Calculated properties

compound & space group & method & entropy of lattice vibrations at 50 K [J/(mol K)] & entropy of lattice vibrations at 100 K [J/(mol K)] & entropy of lattice vibrations at 200 K [J/(mol K)] & entropy of lattice vibrations at 298 K [J/(mol K)] & entropy of lattice vibrations at 600 K [J/(mol K)] & entropy of lattice vibrations at 1000 K [J/(mol K)] \\
\hline
AgIn$_2$SbTe$_2$ & Cmc2$_1$ & r2SCAN+rVV10 & 64.8 & 135.6 & 228.0 & 285.6 & 388.8 & 465.0 \\